Q: What does r²SCAN+rVV10 give for Ga4GeSb2Te (space group I-42m)?
A: The conventional cell volume (Z = 2) is 437.0 Å³.

Q: What does rev-vdW-DF2 give for α-arsenic tritelluride?
A: The conventional cell volume is 575.0 Å³, the number of atoms in the cell is 20 and the volume per atom is 28.75 Å³.

Q: What does r2SCAN give for tetragonal Ba2Zn2Te3F2 (space group I-4m2, #119)?
A: The conventional cell volume (18 atoms) is 490.7 Å³ and the volume per atom is 27.26 Å³.

Task: estimate the r²SCAN+rVV10 result for monoclinic Cs4OCl2 (space group C2/m, #12).
Answer: conventional cell volume 484.4 Å³, number of formula units Z 2 and volume per atom 34.60 Å³